Simulation summary

With PBEsol+DMFT at 600 K with a fixed double counting, we obtain for CaNi5 (P6/mmm) (double counting: fixed, kelvin: 600) a magnetic ions' share of the states at the poorer edge of the gap by DMFT, taken as 0 if there is no gap or a wide band sets it of 0.0 % and an electronic heat capacity coefficient by DMFT of 42.6 mJ/(mol K²).

Calculations on monoclinic Li$_2$RuO$_3$ (C2/m) with PBEsol+DMFT at 600 K yield a magnetic ions' share of the states at the poorer edge of the gap by DMFT, taken as 0 if there is no gap or a wide band sets it of 0.0 % and an electronic heat capacity coefficient by DMFT of 36.6 mJ/(mol K²).